Q: What does DFT (r2SCAN) give for orthorhombic AlRhRuY2 (space group Imm2, #44)?
A: The Y 4d orbital occupancy per atom is 1.9, the EF-referenced center of mass of the occupied Y 4d partial DOS is -2.26 eV, the Ru 4d orbital occupancy per atom is 7.6, the EF-referenced center of mass of the occupied Ru 4d partial DOS is -1.89 eV, the Rh 4d orbital occupancy per atom is 8.5 and the EF-referenced center of mass of the occupied Rh 4d partial DOS is -2.51 eV.